Within PET-OMAD-S (machine-learned potential), GeSi$_3$ (R-3) is found to have a unit-cell volume (hexagonal axes) of 446.3 Å³ and a number of formula units Z of 6.
PbBi$_4$Te$_7$ (P-3m1) was studied in r2SCAN+rVV10, where its unit-cell volume equals 418.1 Å³ and its number of formula units Z equals 1.
Within r2SCANh, BaTi$_4$O$_9$ (Pmmn) is found to have a unit-cell volume of 346.1 Å³ and a number of atoms in the cell of 28.
Within PBEsol, D019 YAl3 (P63/mmc) is found to have a unit-cell volume of 153.3 Å³ and a number of formula units Z of 2.
Within r2SCAN, ScTaFe$_2$ (Fm-3m) is found to have a unit-cell volume (Z = 4) of 230.9 Å³.
Within MACE-MPA-0 (machine-learned potential), CuPt$_4$ (I4/m) is found to have a unit-cell volume (Z = 2) of 149.5 Å³.
cubic CdO2 (Pa-3) was studied in r2SCAN+rVV10, where its unit-cell volume equals 148.2 Å³ and its number of atoms in the cell equals 12.
Au2InGaS4 (I-4) was studied in optB88-vdW, where its unit-cell volume equals 375.2 Å³, its number of formula units Z equals 2 and its volume per atom equals 23.45 Å³.
Within r2SCAN+rVV10, BeB$_2$Se$_4$ (I-4) is found to have a unit-cell volume of 236.0 Å³ and a number of formula units Z of 2.
Within PBE+U, Au$_2$CrF$_6$ (P4$_2$/mnm) is found to have a unit-cell volume of 275.4 Å³ and a number of formula units Z of 2.
Within PET-OMAD-S (machine-learned potential), Rh$_7$Ag (Fm-3m) is found to have a unit-cell volume of 441.8 Å³ and a number of formula units Z of 4.
Within AM05, Ce2TeH4 (R-3m) is found to have a unit-cell volume (hexagonal axes) of 309.1 Å³ and a number of atoms in the cell of 21.
Within B3LYP, MgK$_2$ZnH$_4$F$_2$ (I4/mmm) is found to have a unit-cell volume of 263.2 Å³ and a number of atoms in the cell of 20.
Within HSEsol, MgZnS2 (Cm) is found to have a unit-cell volume of 332.3 Å³, a number of formula units Z of 4 and a volume per atom of 20.77 Å³.
alpha-GaPO$_4$ was studied in HSE06, where its unit-cell volume (Z = 3) equals 239.9 Å³.
Within r2SCAN, TaW$_6$Ti (P4/mmm) is found to have a unit-cell volume of 128.2 Å³ and a number of formula units Z of 1.